Q: What does r²SCAN give for CsCl-type GaRu?
A: The unit cell volume is 26.96 Å³ and the number of formula units Z is 1.

Task: estimate the HSE result for Ga7N3Sb4 (R3, #146).
Answer: unit cell volume (hexagonal axes, 42 atoms) 818.0 Å³

Task: estimate the LDA result for CsPbBr3 (R-3c).
Answer: cell volume (hexagonal axes) 1119 Å³, number of atoms in the cell 30 and volume per atom 37.31 Å³

Task: estimate the EAM (force field) result for Fe2Pt3AuNi2 (Pmm2).
Answer: unit cell volume (Z = 1) 104.3 Å³